compound; space group; method; remark; result
spinel ZnGa2O4; -; HSE; -; volume of the conventional unit cell (Z = 8) 582.6 Å³
triclinic Zn15SnTa8N24; P1; r²SCANh; -; "volume of the conventional unit cell 614.4 Å³; number of formula units Z 1"
Pt12AlSn3; P4/mmm; r²SCAN; -; volume of the conventional unit cell (16 atoms) 254.6 Å³
cubic SrHfO3; Pm-3m; HSE; -; "volume of the conventional unit cell (5 atoms) 69.95 Å³; volume per atom 13.99 Å³"
monoclinic Li2NiP2; P2_1/c; r²SCAN; -; "volume of the conventional unit cell 135.2 Å³; number of formula units Z 2"
trigonal MgFe9Ga2; P-3m1; r²SCAN; -; "volume of the conventional unit cell 148.6 Å³; number of formula units Z 1; volume per atom 12.38 Å³"
rhombohedral NOF; R-3m; r²SCAN+D4; -; volume of the conventional unit cell (hexagonal axes, 18 atoms) 270.5 Å³
tetragonal Sr2Pt4ZnSi3; P-4m2; r²SCAN; -; "volume of the conventional unit cell 185.7 Å³; number of formula units Z 1"
monoclinic Lu2U3O10; C2/m; r²SCAN; -; "volume of the conventional unit cell (Z = 2) 377.4 Å³; volume per atom 12.58 Å³"
monoclinic MnPt2Ni2; C2/m; HISS; doubtful; "volume of the conventional unit cell 142.0 Å³; number of atoms in the cell 10; volume per atom 14.20 Å³"
hexagonal Ba3Sr3In2Ga; P-62m; r²SCAN; -; "volume of the conventional unit cell 378.1 Å³; number of atoms in the cell 9"
Fe2Co3Ni3; P-4m2; GGA-PBE; -; "volume of the conventional unit cell 88.47 Å³; number of atoms in the cell 8; volume per atom 11.06 Å³"
3R-Nb2CS2; -; r²SCAN+rVV10; -; volume of the conventional unit cell (hexagonal axes, 15 atoms) 238.4 Å³
orthorhombic ZrZn; Pnma; HSE; -; volume of the conventional unit cell (8 atoms) 150.8 Å³
orthorhombic Ru2AgCu3; Amm2; PET-OMat-S (machine-learned potential); -; volume of the conventional unit cell (12 atoms) 165.1 Å³
monoclinic Pb4SSe2Te; Cm; MACE-MPA-0 (machine-learned potential); -; "volume of the conventional unit cell 492.5 Å³; number of formula units Z 2"
tetragonal Mg2HgZnS4; I-42m; r²SCAN+rVV10; -; "volume of the conventional unit cell 357.3 Å³; number of formula units Z 2"
rhombohedral Sc6NbO12; R-3; r²SCAN; -; volume of the conventional unit cell (hexagonal axes, Z = 3) 650.9 Å³
InGa3P3As; R3m; r²SCAN+D4; -; "volume of the conventional unit cell (hexagonal axes) 526.2 Å³; number of atoms in the cell 24"
orthorhombic FeAs2; Pnnm; PET-OMat-S+D3(BJ) (machine-learned potential); -; "volume of the conventional unit cell 88.61 Å³; number of formula units Z 2"
trigonal YInSnBr6; P312; GGA-PBEsol; -; "volume of the conventional unit cell 324.3 Å³; number of atoms in the cell 9"
monoclinic PtO(SeO4); C2/c; r²SCAN+rVV10; -; "volume of the conventional unit cell 310.5 Å³; number of formula units Z 4"
orthorhombic PbHg2ZnS4; Pmm2; GGA-PBEsol; -; "volume of the conventional unit cell 202.8 Å³; number of atoms in the cell 8"
cubic ZnO; F-43m; GGA-PBEsol; -; "volume of the conventional unit cell 94.21 Å³; number of formula units Z 4"